With DFT-r2SCAN, we obtain for Na₃RuO₅ (P3₁21) a formation energy relative to the convex hull of 20 meV per atom, an E_coh per atom of 4.04 eV atom⁻¹ and a volumetric mass density of 3.58 g/cc. With r2SCAN+rVV10, we obtain for Cs2TiTe3 (Cmcm) a formation energy relative to the convex hull of 0.0 meV per atom, an E_coh per atom of 3.48 eV atom⁻¹, a volumetric mass density of 4.63 g/cc and an energy of formation including the spin-orbit interaction of -1.147 eV atom⁻¹. Calculations on NaMn₂AcF₈ (I4̄) with r2SCAN+U yield a formation energy relative to the convex hull of 71 meV per atom, a volumetric mass density of 4.91 g/cc and an energy of formation including the spin-orbit interaction of -3.436 eV atom⁻¹. Calculations on C20H12N2O2 (P-1) with r2SCAN+rVV10 yield a formation energy relative to the convex hull of 168 meV per atom, an E_coh per atom of 5.60 eV atom⁻¹ and a volumetric mass density of 1.57 g/cc. With r2SCAN+U+rVV10, we obtain for Rb₂CuICl₃ (Aea2) a formation energy relative to the convex hull of 24 meV per atom, a volumetric mass density of 3.62 g/cc and an energy of formation including the spin-orbit interaction of -1.483 eV atom⁻¹. Calculations on Na₃Ag₃CuF₈ (C2/m) with r2SCAN+U yield a formation energy relative to the convex hull of 29 meV per atom and a volumetric mass density of 4.80 g/cc. Calculations on Rb(NH3)2Br (C2/c) with r2SCAN+rVV10 yield a formation energy relative to the convex hull of 16 meV per atom, an E_coh per atom of 3.26 eV atom⁻¹ and a volumetric mass density of 2.51 g/cc. Calculations on Hf2MoO4(PO4)2 (Pbcn) with DFT-r2SCAN yield a formation energy relative to the convex hull of 0.0 meV per atom, an E_coh per atom of 6.37 eV atom⁻¹, a volumetric mass density of 4.45 g/cc and an energy of formation including the spin-orbit interaction of -2.885 eV atom⁻¹. Calculations on K₂Zr(BO₃)₂ (R3̄m) with DFT-r2SCAN yield a formation energy relative to the convex hull of 0.0 meV per atom, an E_coh per atom of 6.19 eV atom⁻¹ and a volumetric mass density of 3.37 g/cc. Calculations on Tm2Cu(SO4)2(TeO3)2 (P-1) with r2SCAN+U (remark: 4f levels left out) yield a formation energy relative to the convex hull of 0.0 meV per atom, a volumetric mass density of 5.74 g/cc, a total magnetic moment without the 4f contribution of 0.00 μB per formula unit and an energy of formation including the spin-orbit interaction of -2.096 eV atom⁻¹. Calculations on Ca₂MgBr₆ (C2/m) with r2SCAN+rVV10 yield a formation energy relative to the convex hull of 16 meV per atom, an E_coh per atom of 3.77 eV atom⁻¹ and a volumetric mass density of 3.54 g/cc. Calculations on Cs₂TiBr₄ (I4/mmm) with r2SCAN+U+rVV10 yield a formation energy relative to the convex hull of 17 meV per atom and a volumetric mass density of 4.09 g/cc. With DFT-r2SCAN, we obtain for caesium oxalate (P2₁/c) a formation energy relative to the convex hull of 19 meV per atom, an E_coh per atom of 5.17 eV atom⁻¹ and a volumetric mass density of 3.79 g/cc. With DFT-r2SCAN, we obtain for YbCoH₃ (Pm3̄m) a formation energy relative to the convex hull of 2 meV per atom, an E_coh per atom of 3.28 eV atom⁻¹, a volumetric mass density of 9.05 g/cc and an energy of formation including the spin-orbit interaction of -0.524 eV atom⁻¹. With r2SCAN+rVV10, we obtain for Fr₂Zn₃I₈ (Cm) a formation energy relative to the convex hull of 1 meV per atom, a volumetric mass density of 5.19 g/cc and an energy of formation including the spin-orbit interaction of -1.013 eV atom⁻¹. Calculations on Bi2MnTe4 (R-3m) with r2SCAN+rVV10 yield a formation energy relative to the convex hull of 12 meV per atom, an E_coh per atom of 2.99 eV atom⁻¹, a volumetric mass density of 7.30 g/cc and an energy of formation including the spin-orbit interaction of -0.285 eV atom⁻¹.